With DFT-r2SCAN, we obtain for triclinic Ba12HgPt5O18(001) [P-1, no. 2] a work function of 1.9 eV.